Calculated properties

* RuCo₁₁ (Pmm2, no. 25): MACE-MPA-0 (machine-learned potential) unit cell volume 134.0 Å³, number of formula units Z 1
* Nb2WCN2 (P3m1): SevenNet-0 (machine-learned potential) conventional cell volume 66.73 Å³, number of atoms in the cell 6
* 1T-HfSe₂ (P3̄m1, no. 164): PET-OMat-S+D3(BJ) (machine-learned potential) cell volume (Z = 1) 72.81 Å³, volume per atom 24.27 Å³
* Nb3V3O8 (P-1): r2SCAN+U conventional cell volume (Z = 2) 312.2 Å³
* WRh31 (Pm-3m): revTPSS unit-cell volume 434.9 Å³, number of atoms in the cell 32, volume per atom 13.59 Å³
* Mo₃V₂ (P4/mmm, no. 123): DFT (PBEsol) unit-cell volume 142.6 Å³, number of atoms in the cell 10
* Sn₂PSe₂ (C2/m, no. 12): r2SCAN+D3(BJ) volume of the unit cell (Z = 2) 243.4 Å³
* Pd₈NiPt₃ (P1, no. 1): DFT (PBEsol) unit cell volume (Z = 1) 173.3 Å³
* CaCo2Sb2O8 (Cmc21): r2SCAN+U volume of the unit cell 662.0 Å³, number of atoms in the cell 52
* MgHg₂S₂Se (P3m1, no. 156): SevenNet-l3i5 (machine-learned potential) volume of the unit cell (6 atoms) 162.0 Å³, volume per atom 27.00 Å³
* TmMnP2 (P4/nmm): DFT (PBE) cell volume V 129.1 Å³, number of formula units Z 2
* LaYO₄ (P1, no. 1): MS0 cell volume V 170.6 Å³, number of formula units Z 2
* WCrN (P4/nmm, no. 129): DFT (PBEsol) unit cell volume 62.64 Å³, number of formula units Z 2, volume per atom 10.44 Å³
* Ir4Ga4AlB (C2/m): DFT (PBEsol) conventional cell volume (20 atoms) 288.4 Å³
* Ti₆Ga₂O (Fm3̄m, no. 225): r2SCAN meta-GGA unit cell volume 532.0 Å³, number of atoms in the cell 36, volume per atom 14.78 Å³
* Ga₂S₃ (I4₁md, no. 109): SevenNet-0 (machine-learned potential) cell volume V 511.7 Å³, number of atoms in the cell 20
* SbSe₃ (P4/mmm, no. 123): r2SCAN meta-GGA unit cell volume 97.04 Å³, number of formula units Z 1
* Pd₄AgAu₃ (R3̄m, no. 166): DFT (PBEsol) unit cell volume (hexagonal axes, Z = 3) 376.2 Å³
* LuMn₂Si₂ (I4/mmm, no. 139): MACE-MPA-0 (machine-learned potential) volume of the conventional unit cell 152.0 Å³, number of atoms in the cell 10, volume per atom 15.20 Å³
* chalcopyrite CdSnAs₂ (I4̄2d, no. 122): HSE06+D3 unit cell volume (16 atoms) 434.6 Å³
* Sc₆In₂GaS₃ (C2/m, no. 12): DFT (PBEsol) volume of the unit cell 472.7 Å³, number of formula units Z 2
* MoRu₃NiSi₇ (Pmm2, no. 25): PET-OMat-S (machine-learned potential) (remark: doubtful: it relaxed to a cell whose proportions differ from the given one's by over 8%) unit-cell volume (Z = 1) 181.4 Å³
* InGaAsP (Pmm2): MACE-MPA-0 (machine-learned potential) cell volume (4 atoms) 100.5 Å³
* ScTi₂Fe₃ (P4/mmm, no. 123): MACE-MPA-0 (machine-learned potential) unit cell volume 82.26 Å³, number of formula units Z 1
* Ge₂N₂O (Imm2, no. 44): r2SCAN+rVV10 volume of the conventional unit cell 135.9 Å³, number of formula units Z 2
* Y3NbN4 (Cmmm): r2SCAN meta-GGA volume of the conventional unit cell 213.0 Å³, number of formula units Z 2
* HfTaN₂ (P6̄m2, no. 187): DFT (PBEsol) cell volume (4 atoms) 43.51 Å³, volume per atom 10.88 Å³
* MnFe₂Co₃ (Cmmm, no. 65): MEAM (force field) volume of the unit cell (12 atoms) 138.7 Å³
* cubic NiSe₂: revPBE+D3 (remark: D3 may have made this false) cell volume V (Z = 4) 197.2 Å³
* Ti₃GeO₈ (P2, no. 3): rigid-ion Morse (force field) volume of the unit cell (Z = 1) 121.7 Å³
* Ba3FeWN5 (P21): r2SCAN meta-GGA conventional cell volume 375.0 Å³, number of atoms in the cell 20, volume per atom 18.75 Å³
* GdB₂C (Cmmm, no. 65): r2SCAN meta-GGA cell volume 94.08 Å³, number of atoms in the cell 8